hafnium iridium bismuth antimonide (Hf2Ir2BiSb) in P-4m2 by r2SCAN-L => mixing energy relative to HfIrSb and HfIrBi in the F-43m structure 4.042 meV atom⁻¹